formula, space group, method, quadrupole coupling size (O) [MHz], highest NQR line (O) [MHz]
trigonal FeSrIO6, P312, DFT-r2SCAN, 8.12, 2.40